compound & space group & method & result \\
\hline
HfTa2Co3Zn6 & Cmm2 & PET-OMat-S (machine-learned potential) & unit-cell volume (Z = 2) 351.6 Å³; volume per atom 14.65 Å³ \\
OsOBr₂ & #71 & LDA & cell volume (8 atoms) 153.1 Å³ \\